DFT results

Crystal, Symmetry, System, Method, Remark, Result
CsRbPdCl4, Pmmm, -, r2SCAN+rVV10, -, "occupation n_3p per Cl atom 5.6; chlorine 3p band centre (filled states only, valence band top at zero) -2.10 eV"
Sr6YAl(BO3)6, R-3, "O vacancy, site 18f at 0.01 0.26 0.2", r2SCAN with HSE06 band edges, -, "zero-phonon line (ZPL) for hole capture at q = 0 3.60 eV; d_FC (hole capture, initial charge state 0) 1.37 eV; ⟨ħω⟩ (h⁺ capture, initial q = 0) 91 meV; lower bound on the HR factor for hole capture at charge 0 15.1; classical barrier ΔE_b for non-radiative hole capture in the 0 charge state 0.91 eV; peak emission energy E_em for hole capture at charge 0 (if radiative) 2.23 eV"
MgSeO₃, "Pnma, #62", temperature: 600 K, r2SCAN, -, wavenumber below which modes carry 50% of the heat in a polycrystal with 100 nm grains 92 1/cm; wavenumber below which modes carry 90% of the heat in a polycrystal with 100 nm grains 257 1/cm
BaPtS₂, "Cmcm, #63", electron carriers, r2SCAN+SOC, "The undoped crystal's own electrons and holes change the coefficient by 10 μV/K or more up to 10¹⁸ per cm³ at 300 K, up to 10²⁰ at 600 K and up to 10²⁰ at 900 K, and the second set's often at heavier doping and lower temperature too. Those values hang on the gap, and on giving electrons and holes the same relaxation time. r2SCAN usually makes a gap too narrow. HSE06 gives these bands a gap of 0.92 eV", absolute Seebeck coefficient S(T = 300 K) at doping level N = 1e+18 cm⁻³ -175 uV/K; absolute Seebeck coefficient S(T = 300 K) at doping level N = 1e+19 cm⁻³ -283 uV/K; absolute Seebeck coefficient S(T = 300 K) at doping level N = 1e+20 cm⁻³ -167 uV/K; absolute Seebeck coefficient S(T = 300 K) at doping level N = 1e+21 cm⁻³ -73 uV/K
2D heterostructure CaFI/WSeTe, -, -, HSE06 with r2SCAN's spin-orbit shift, -, calculated E_g(WSeTe) 1.49 eV; calculated E_g(CaFI) 5.25 eV
TlAlF₆, "R3̄, #148", -, SevenNet-0 (machine-learned potential), -, ΔH_f -2.60 eV/atom
ErMoO₄F, "P2₁/c, #14", -, r2SCAN, -, elastic stiffness constant C44 40.5 GPa; elastic stiffness constant C55 44.2 GPa; elastic stiffness constant C66 42.5 GPa; elastic stiffness constant C15 -2.2 GPa; elastic stiffness constant C25 4.2 GPa; elastic stiffness constant C35 -11.9 GPa
HfTa₂WO₁₀, "P4mm, #99", -, PBEsol, doubtful, reciprocal of the direction-averaged inverse hole effective mass 0.594 mₑ